| Compound | Symmetry | Theory | Density of states within about 0.4 eV of the Fermi level [states/eV per atom] |
|---|---|---|---|
| MoSi₃C₄ | #1 | r2SCAN+SOC | 0.299 |